PET-OMat-S (machine-learned potential) run on vanadium phosphide (V5P6) (Cmmm) finished: ΔEf = -0.3 eV per atom
r2SCAN+U run on MgCoSi2O6 (C2/c) finished: ΔEf = -2.8 eV per atom
r2SCAN+rVV10 run on AlSiS3 (P-31m) finished: ΔEf = -0.9 eV per atom
DFT (r2SCAN) run on intermetallic La2Au5Al5 (Pmmm) finished: ΔEf = -0.7 eV per atom
DFT (r2SCAN) run on La2Cu2Si (Cmmm) finished: ΔEf = -0.4 eV per atom
mBEEF run on dizirconium silicide (I4/mcm) finished: ΔEf = -0.8 eV per atom; vs experiment: formation enthalpy -209.2 kJ/mol
DFT (r2SCAN) run on ErSF (P4/nmm) finished: ΔEf = -3.4 eV per atom
DFT (r2SCAN) run on Li4Zr3S8 (R-3m) finished: ΔEf = -1.7 eV per atom
hybrid DFT (HSE06) run on beryllium sulfide (P4_2/mnm) finished: ΔEf = -1.1 eV per atom; vs experiment: BeS (F-43m): formation enthalpy -55.8 kcal/mol (298 K)
DFT-LDA run on C3H9ClSn (P2_1/m) (remark: doubtful: it includes the strain energy of another functional's geometry) finished: ΔEf = -0.3 eV per atom
hybrid DFT (HSE06) run on BiCsSe2 (R-3m) finished: ΔEf = -0.8 eV per atom
hybrid DFT (HSE06) run on CuNiH3 (Pm-3m) finished: ΔEf = 0.1 eV per atom
rev-vdW-DF2 run on monoclinic ZrO2 (P21/c) finished: ΔEf = -3.6 eV per atom; vs experiment: formation enthalpy -1100.6 kJ/mol (baddeleyite)
DFT (r2SCAN) run on Ti3TaC2N2 (R-3m) finished: ΔEf = -1.4 eV per atom
DFT (PBEsol) run on SnTi3C2Se2 (P3m1) finished: ΔEf = -0.7 eV per atom
DFT (r2SCAN) run on tantalum molybdenum oxide (TaMoO4) (P2/c) finished: ΔEf = -2.5 eV per atom
DFT (r2SCAN) run on indium nitride (In2N) (P-3m1) finished: ΔEf = 0.3 eV per atom
vdW-DF3-opt2 run on CdMg2S2Se (Imm2) finished: ΔEf = -1.2 eV per atom
DFT (r2SCAN) run on gamma-calcium metaphosphate finished: ΔEf = -2.7 eV per atom; vs experiment: CaP2O6 (amorphous): formation enthalpy -587 kcal/mol (298 K)
DFT (r2SCAN) run on AcBiSnO6 (P-31c) finished: ΔEf = -2.1 eV per atom
DFT (r2SCAN) run on BeB10C4 (C2) finished: ΔEf = 0.0 eV per atom
DFT (r2SCAN) run on KFeRhS3 (P21/m) finished: ΔEf = -0.8 eV per atom
BEEF-vdW run on Mg5S4Se (I4/mmm) finished: ΔEf = -1.5 eV per atom
r2SCAN+rVV10 run on NaB3S5 (Pna2_1) finished: ΔEf = -0.7 eV per atom
MACE-MPA-0+D3(BJ) (machine-learned potential) run on MgGeAs2O8 (C2/m) finished: ΔEf = -1.8 eV per atom
DFT (r2SCAN) run on Cs4H4Te2O10·10H2O (P-1) finished: ΔEf = -1.2 eV per atom
DFT (r2SCAN) run on LiLa2Rh4As3 (P-4m2) finished: ΔEf = -1.0 eV per atom
hybrid DFT (HSE06) run on CdZnHg2Se3Te (Cm) finished: ΔEf = -0.5 eV per atom
DFT (r2SCAN) run on B2 CoGa (Pm-3m), spin-unpolarized finished: ΔEf = -0.2 eV per atom; vs experiment: CoGa (B2, Pm-3m): formation enthalpy -71 kJ/mol
WC run on magnesium zinc tin oxide (MgZnSnO4) (Imma) finished: ΔEf = -2.0 eV per atom
r2SCAN+rVV10 run on CuC8H16S4I (I4) finished: ΔEf = -0.1 eV per atom
MACE-MPA-0 (machine-learned potential) run on indium gallium nitride (In5Ga2N7) (R3m) finished: ΔEf = -0.1 eV per atom